First-principles data

Q: What does r2SCAN+rVV10 give for cubic TbMg(100)/tetragonal BaCu<sub>2</sub>O<sub>2</sub>(001)?
A: The shortest distance across is 2.09 Å and the interface dipole is 1.06 eV.

Task: estimate the r2SCAN result for CsRbPdH4 [I-4m2] (remark: doubtful).
Answer: hole mass (harmonic mean over directions) 6.907 m_e

Q: What does r2SCAN give for NaTbSi<sub>2</sub>O<sub>6</sub> [P2<sub>1</sub>/c]?
A: The electron mass (along c) is 0.49 m_e, the electron mass (along b) is 0.50 m_e and the electron mass (normal to the bc plane) is 0.51 m_e.

Task: estimate the r2SCAN result for Nb<sub>4</sub>Rh<sub>4</sub>Sn<sub>3</sub>Sb [P-43m] (on the lattice of Nb4Rh4Bi3Sb) (remark: doubtful: two programs disagree under PBEsol).
Answer: density of states within about 0.4 eV of the Fermi level 0.966 states/eV per atom

Q: What does r2SCAN shifted to the HSE06 gap with spin–orbit coupling give for RbSrBiCl6 [P-31c]?
A: The refractive index at 589 nm (across c) is 1.84 and the refractive index at 589 nm (along c) is 1.81.

Task: estimate the r2SCAN result for BaZn(CO3)2 [R-3].
Answer: elastic constant (C11) 175 GPa, elastic constant (C12) 88.1 GPa, elastic constant (C13) 56.3 GPa, elastic constant (C33) 74.0 GPa, elastic constant (C44) 20.1 GPa and elastic constant (C14) 10.6 GPa

Q: What does HSE06 give for AgAl<sub>3</sub>As<sub>2</sub>Te<sub>2</sub> [P-4m2]?
A: The calculated band gap is 1.53 eV.

Task: estimate the a learned potential, harmonic, on a structure that the potential relaxed and DFT didn't result for CuCl<sub>2</sub> (copper(II) chloride) [Pbam].
Answer: lowest optical phonon at Γ (negative if imaginary) by a learned potential 5 cm⁻¹, highest phonon at Γ without the LO shift by a learned potential 347 cm⁻¹, lowest phonon among the waves that double the cell (negative if imaginary) by a learned potential 3 cm⁻¹ and top of the phonon spectrum by a learned potential 348 cm⁻¹

Q: What does r2SCAN give for BaMnO<sub>2</sub> [Cmcm] (on the lattice of BaCuO2)?
A: The density of states within about 0.2 eV of the Fermi level is 0.169 states/eV per atom, the spin polarisation near the Fermi level is -8.45 % and the largest spin moment on one atom is 3.259 μB.

Q: What does r2SCAN give for Ti<sub>6</sub>Si<sub>2</sub>BC [C2/m]?
A: The volume is 13.9 Å³ per atom.

Q: What does HSE06 give for C40 chromium disilicide (+3% uniaxial strain along [11-20])?
A: The mean transverse strain is -0.451 %.

Task: estimate the r2SCAN with HSE06 band edges result for fluorine replacing oxygen (F<sub>O</sub>) in MoTeO<sub>6</sub> [R-3] (in equilibrium with the phases into which the crystal would decompose).
Answer: formation energy with Fermi level in mid gap -0.72 eV

Q: What does r2SCAN give for MnFeCrSe4 [P4122]?
A: The volume is 21.5 Å³ per atom.

Task: estimate the r2SCAN result for SrPt<sub>3</sub>Si [C2/m].
Answer: electrons per atom (filled shells, Pt 5d) 9.1, band centre from the Fermi level (filled shells, Pt 5d) -3.56 eV, electrons per atom (filled shells, Si 3p) 2.9 and band centre from the Fermi level (filled shells, Si 3p) -4.75 eV

Task: estimate the HSE06 result for Fr<sub>2</sub>NaGaCl<sub>5</sub>F [I4mm] (+1.8% shear strain between [110] and [001]).
Answer: calculated band gap 4.46 eV

Task: estimate the r2SCAN with spin–orbit coupling result for C<sub>12</sub>H<sub>10</sub>Cl<sub>2</sub>NNaO<sub>5</sub> [P-1].
Answer: valence spin splitting 0.00 meV, valence spin splitting coefficient α 0.00 eV Å, conduction spin splitting 0.00 meV and conduction spin splitting coefficient α 0.00 eV Å

Task: estimate the r2SCAN result for Ag<sub>6</sub>PdF<sub>8</sub> [P-31m].
Answer: field gradient Vzz (Ag) 5.19 ×10²¹ V/m² and field gradient's asymmetry (Ag) 0.04

Q: What does HSE06 with spin–orbit coupling give for electrons in CaPt<sub>3</sub>O<sub>6</sub> [Cmmm]?
A: The highest power factor over relaxation time (with a coefficient of at least 100 microvolt per K, 300 K) is 9.9 ×10¹⁰ W/(m K² s).

Q: What does r2SCAN give for CaScTiPt<sub>2</sub> [I-4m2]?
A: The field gradient Vzz (Ca) is 1.83 ×10²¹ V/m², the field gradient's asymmetry (Ca) is 0.00, the quadrupole coupling size (Ca) is 1.80 MHz, the highest NQR line (Ca) is 0.386 MHz, the field gradient Vzz (Sc) is 3.67 ×10²¹ V/m² and the field gradient's asymmetry (Sc) is 0.00.

Task: estimate the r2SCAN+rVV10 shifted to the HSE06 gap result for C8H10N16O5 [C2/c].
Answer: refractive index at long wavelengths 1.93, electronic permittivity 3.73, refractive index at 589 nm 2.03, birefringence at long wavelengths 0.460, birefringence at 589 nm 0.554 and Abbe number 10

Q: What does r2SCAN+rVV10 give for Rb<sub>2</sub>MgTiS<sub>4</sub> [I-4]?
A: The electrons per atom (filled shells, Rb 4p) is 6.0, the band centre from the valence band top (filled shells, Rb 4p) is -9.68 eV, the electrons per atom (filled shells, Ti 3d) is 2.6, the electrons per atom (filled shells, S 3p) is 5.1 and the band centre from the valence band top (filled shells, S 3p) is -1.14 eV.

Task: estimate the r2SCAN result for SnGe [F-43m] (remark: without LO-TO splitting).
Answer: highest zone-center phonon 236 cm⁻¹

Task: estimate the r2SCAN result for MoTe<sub>3</sub>O<sub>12</sub> [P-1].
Answer: electronic permittivity by r2SCAN 5.43

Q: What does HSE06 give for RaSi2S5 [Fd-3m]?
A: The calculated least direct gap is 3.84 eV and the calculated band gap with spin-orbit coupling is 3.80 eV.